Simulation summary

1. fcc Sc: DFT-r2SCAN volume of the conventional unit cell 102.1 Å³, number of atoms in the cell 4
2. clausthalite (PbSe): DFT-PBE volume of the conventional unit cell 239.4 Å³, number of formula units Z 4, volume per atom 29.93 Å³
3. beta′-MoO3: DFT-HSE06 (remark: doubtful) unit cell volume (Z = 8) 449.7 Å³
4. KNa2NpO4 in Fmmm: DFT-r2SCAN volume of the conventional unit cell (Z = 8) 913.3 Å³